DFT results

| Formula | Space group | System | Theory | Formation energy [eV] |
|---|---|---|---|---|
| InGa4Al3N8 | Pm | neutral Ga vacancy (site 4 of 4), 64-atom cell, from the pure elements | MACE-MPA-0 (machine-learned potential) | 5.91 |
| MgYSn2 | I-42m | neutral Mg-on-Y antisite (12-fold site), 32-atom cell, from the pure elements | DFT-PBEsol | 2.21 |